Computed values

ZrGeO₄ (Pmn2₁) by PET-OMAD-S (machine-learned potential) → cell volume V 132.6 Å³, number of formula units Z 2
ErWB₄ (erbium tungsten boride) (Pbam) by r2SCAN → cell volume V (48 atoms) 500.6 Å³
NaGe3 (Pm-3m) by r2SCAN → volume of the unit cell 76.44 Å³, number of formula units Z 1
WMoO6 (Cmm2) by PET-OMat-S (machine-learned potential) → unit cell volume 459.6 Å³, number of atoms in the cell 32
BaSiBi (P1) by r2SCAN → conventional cell volume 906.0 Å³, number of atoms in the cell 24
ScGaAl₄N₆ (scandium gallium aluminum nitride) (Cm) by PBEsol → unit cell volume 268.4 Å³, number of atoms in the cell 24
Li₂BaMg₁₀ intermetallic (Fmmm) by r2SCAN → unit cell volume 1300 Å³, number of atoms in the cell 52, volume per atom 25.00 Å³
Ba₄SeTe₃ (Cmmm) by PET-MAD-S 1.6 (machine-learned potential) → cell volume 668.0 Å³, number of formula units Z 2
Cs2AgNiF6 (P4/mmm) by HSE06 → unit cell volume 166.0 Å³, number of formula units Z 1
Ga12Sn3Sb6TeS2 (Fmm2) by PBEsol → volume of the unit cell (96 atoms) 2636 Å³
NaCu₃Te₂ (sodium copper telluride) (R-3m) by PET-OMat-S (machine-learned potential) → unit cell volume (hexagonal axes) 379.9 Å³, number of formula units Z 3, volume per atom 21.10 Å³
TlRh₃O₆ (thallium rhodium oxide) (Cmcm) by r2SCAN → volume of the unit cell 616.8 Å³, number of formula units Z 4
beta1-Cu₃Al by EAM (force field) → volume of the unit cell (16 atoms) 211.5 Å³
TiAuAl intermetallic (Immm) by r2SCAN → unit cell volume (Z = 4) 194.2 Å³, volume per atom 16.18 Å³
HfTaNbC₃ (hafnium tantalum niobium carbide) (Imm2) by HSE06 → cell volume (Z = 2) 137.3 Å³, volume per atom 11.44 Å³
ordered Hf₂Ir₂CoNiAl₀.₅Ga₁.₅ (Fmm2) by MACE-MPA-0 (machine-learned potential) (remark: doubtful: it relaxed to a cell whose proportions differ from the given one's by over 8%) → conventional cell volume (64 atoms) 961.1 Å³
osbornite (TiN) by MACE-MPA-0 (machine-learned potential) → volume of the conventional unit cell (8 atoms) 76.22 Å³
ScMnInBi₃ intermetallic (C2/m) by r2SCAN+rVV10 → unit cell volume (Z = 4) 670.8 Å³, volume per atom 27.95 Å³
CaZnAsH (R-3m) by PBEsol+D3(BJ) → cell volume (hexagonal axes) 401.6 Å³, number of formula units Z 6
Ag₃GaAl₅ intermetallic (P3m1) by revTPSS → unit cell volume 146.3 Å³, number of formula units Z 1
Sc₅Pt₄Ge₆ (scandium platinum germanide) (Immm) by r2SCAN → unit-cell volume 525.3 Å³, number of formula units Z 2
NaBiSTe (R3m) by PBEsol → conventional cell volume (hexagonal axes) 330.7 Å³, number of formula units Z 3
YZnPO (P4/nmm) by r2SCAN → unit cell volume 130.7 Å³, number of formula units Z 2
Ti₆RhNi intermetallic (Pm-3) by HSE06 → unit cell volume 121.1 Å³, number of atoms in the cell 8
CsCdP (cesium cadmium phosphide) (P6₃/mmc) by r2SCAN+rVV10 → unit cell volume (Z = 2) 191.8 Å³
ordered AgGa₀.₅Al₀.₅S₂ (Fmm2) by r2SCAN+rVV10 → unit cell volume 672.9 Å³, number of atoms in the cell 32, volume per atom 21.03 Å³
Sr2CuSi3 (Fmmm) by r2SCAN → volume of the unit cell (48 atoms) 1085 Å³
rock-salt SrTe (Fm-3m) by PBE → conventional cell volume 304.1 Å³, number of formula units Z 4
Na₂BiInSe₄ (sodium bismuth indium selenide) (P2/m) by HSE06 → cell volume 204.9 Å³, number of atoms in the cell 8
PtCu intermetallic (P4/nmm) by LDA → unit cell volume (Z = 2) 51.33 Å³
TiTaAlC (titanium tantalum aluminum carbide) (P-3m1) by r2SCAN → cell volume 112.5 Å³, number of formula units Z 2
ScBiSb2Se6 (Cm) by LDA → cell volume V 509.6 Å³, number of atoms in the cell 20